Crystal, Symmetry, Case, Functional, Result
Ge3S5Se, "Cm, #8", -, rVV10, frequency of the lowest Γ-point optical mode (negative values denote imaginary frequencies) 60.83 cm⁻¹
antifluorite Na2Se, "Fm-3m, #225", r2SCAN+rVV10 optimized structure, HISS, calculated direct band gap 3.45 eV
CsBI4, "Pnma, #62", (211) face, r²SCAN, surface energy per unit area 0.07 J/m^2
C49 ZrSi2(010) on top of body-centered cubic Ta(100), -, -, r2SCAN+rVV10, interface separation energy 4.53 J/m^2; shortest interatomic distance across the interface 2.47 Å; contact potential 1.35 eV